When intermetallic CoPt2Ni3 (No. 164) is calculated with EAM (force field), the volume of the unit cell (6 atoms) is 73.23 Å³.